crystal, space group, system, theory, remark, calculated band gap [eV], measured
triclinic Cu3CoF8, "P1, No. 1", -, HSE, -, 2.9, -
cubic Ba2SnTiO6, "Fm-3m, No. 225", -, HSEsol, -, 4.4, -
NbIrGa5, P4/mmm, -, HSE, -, 0.0, -
KNa2Au3SbP, R3m, -, SOGGA11-X, -, 2.1, -
LaPd, Cmcm, -, HSE, -, 0.0, -
rock-salt SnSe, -, -, HSE, without spin-orbit coupling, 0.0, "SnSe (orthorhombic, Pnma): band gap = 0.9 eV"
tetragonal VMnAl2, "P4/mmm, No. 123", under biaxial strain of -1.5% in the (001) plane, PBEsol+DMFT, -, 0.0, -
cubic YHfCo4, "F-43m, No. 216", -, r²SCAN, -, 0.0, -
trigonal Cs2NpF6, "P-3m1, No. 164", -, HSE, -, 4.2, -
HfZr2Ni2Pd2P4, Pm, -, HSE, -, 0.0, -
zinc-blende BP, "F-43m, No. 216", -, DFT-LDA, -, 1.2, "band gap = 2.1 eV (zincblende, 300 K)"
rhombohedral Ti2Se2S, "R-3m, No. 166", -, HSE, -, 0.0, -
orthorhombic ordered In0.25Sc0.75N, "Imm2, No. 44", at the lattice parameters of GaSc3N4, revTPSS, -, 1.5, -
cubic MgGaAl, "F-43m, No. 216", -, HSE, -, 0.0, -
rhombohedral UHSe2, "R3m, No. 160", -, HSE, -, 1.8, -
Tl2RhCl6, R-3, -, HSE, -, 0.0, -
orthorhombic ordered Na0.8K0.2I, "Immm, No. 71", -, GW (G0W0@r2SCAN), -, 5.9, -
tetragonal Rb2WBr2I4, "I4/mmm, No. 139", -, HSE, "doubtful: a missing or small moment may come from starting with too little spin, or none", 0.5, -
CaMgZn, Pnma, -, r²SCAN, -, 0.0, -
hexagonal Ca2Mg6ZnN6, "P63/mmc, No. 194", -, r²SCAN, -, 2.1, -
hexagonal CdSnS2, "P63mc, No. 186", -, PBE0, -, 2.1, -
monoclinic Tl3MoCl7, "Cm, No. 8", -, HSE, -, 1.2, -
hexagonal YPd2Sn, "P63/mmc, No. 194", -, optB86b-vdW, -, 0.0, "YPd2Sn (D0_3 (BiF3 type), Fm-3m): band gap = 0 eV (a metal, no gap)"
monoclinic TaPt2S3Te2Se, "Cm, No. 8", -, HISS, -, 0.0, -
tetragonal B2NP, "I-42d, No. 122", under biaxial strain of -2.4% in the (001) plane, B3PW91, -, 3.5, -
Na3LiMo2O8·6H2O, R3c, -, HSE, -, 6.3, -
Au2InGaS4, I-4, on the lattice of Ag2InGaS4, HSE, -, 0.6, -
rhombohedral Ba2TlNbO6, "R-3, No. 148", -, r²SCAN, -, 2.6, -
orthorhombic Hf2N, "Pnnm, No. 58", -, MVS, -, 0.0, -
(100) tetragonal MoCoNi2 surface, "I4/mmm, No. 139", 7.0 Å slab, HSE, -, 0.0, -
Ta4W5, P-3m1, -, GGA-PBEsol, -, 0.0, -
tetragonal Sc3NiAl2, "P4/mmm, No. 123", -, r²SCAN, -, 0.0, -